[WC] BaY (space group P63/mmc): volume of the unit cell (4 atoms) = 157.8 Å³
[PBE] SnGe4C (space group P3m1): cell volume V = 135.2 Å³, number of formula units Z = 1
[r2SCAN] VMnNi2Sb2 (space group F-43m): conventional cell volume (96 atoms) = 1626 Å³
[r2SCAN] Ca4MgCdPd4 (space group C2/m): unit cell volume = 452.4 Å³, number of formula units Z = 2, volume per atom = 22.62 Å³
[MACE-MPA-0 (machine-learned potential)] CsRb3TlBr5 (space group P1): cell volume V = 435.5 Å³, number of formula units Z = 1
[PET-OMAD-S (machine-learned potential)] InAl4As3Bi2 (space group Imm2): cell volume V (20 atoms) = 545.8 Å³
[r2SCAN] LiYZn2 (space group Fm-3m): volume of the unit cell = 302.4 Å³, number of formula units Z = 4
[HSE06] Gd3RbNa2S6 (space group C2/m): conventional cell volume (24 atoms) = 609.1 Å³, volume per atom = 25.38 Å³